LaHf2Pd9 (P4/mmm, no. 123) | r²SCAN | shear modulus: 73.5 GPa | modulus of elasticity: 191 GPa | Poisson's ratio ν: 0.30 | ρ: 12.1 g cm⁻³ | bulk modulus (K): 161 GPa | universal elastic anisotropy (A_U): 0.10
Sr2Ca3P4 (P2_1/c, no. 14), electron carriers | r2SCAN with spin–orbit coupling (remark: The undoped crystal's own electrons and holes change the coefficient by 10 μV/K or more up to 10¹⁸ per cm³ at 900 K, and the second set's often at heavier doping and lower temperature too. Those values hang on the gap, and on giving electrons and holes the same relaxation time. r2SCAN usually makes a gap too narrow. HSE06 gives these bands a gap of 1.53 eV) | thermoelectric power at room temperature and a carrier density of 1e+18 cm⁻³: -715 μV K⁻¹ | thermoelectric power at room temperature and a carrier density of 1e+19 cm⁻³: -517 μV K⁻¹ | thermoelectric power at room temperature and a carrier density of 1e+20 cm⁻³: -319 μV K⁻¹ | thermoelectric power at room temperature and a carrier density of 1e+21 cm⁻³: -122 μV K⁻¹
Cu2GeSe3 (Cc), interstitial Cu | HSE | (0/+1) donor level above the valence band: 0.46 eV | (0/+1) donor level below the conduction band: 0.00 eV
vanadium(III) oxyfluoride (P2_1, no. 4) | r2SCAN+U and HSE06 | 44 component of the elastic stiffness tensor in Voigt notation: 70.3 GPa | 55 component of the elastic stiffness tensor in Voigt notation: 72.0 GPa | 66 component of the elastic stiffness tensor in Voigt notation: 130 GPa | 15 component of the elastic stiffness tensor in Voigt notation: 1.4 GPa | 25 component of the elastic stiffness tensor in Voigt notation: 1.1 GPa | 35 component of the elastic stiffness tensor in Voigt notation: 0.2 GPa
Ga3Al11 (Immm, no. 71) | r²SCAN | nearest-neighbour spacing d(Al–Al): 2.63 Å | minimum Ga–Al interatomic distance: 2.73 Å
K3Pt2O4 (Cmcm, no. 63) | r²SCAN | net magnetization: 0.11 μB per atom
P63/mmc MoTe2(0001) on Fm-3m HfO2(111), fit 2 | r2SCAN+rVV10 with HSE06 band edges | hole barrier from MoTe2 into HfO2: 2.77 eV | electron barrier from HfO2 into MoTe2: -1.45 eV
Ba2Zn2SiPb (P-6m2) | mBEEF | D(E) averaged from about 0.2 eV below to about 0.2 eV above E_F: 0.278 states/eV per atom